Within derived from HSE06 and from an estimate of the branch point (r²SCAN), ZnIn2SnP4 in I-42m, tetragonal is found to have a shifted branch-point energy relative to the conduction band minimum of -0.87 eV.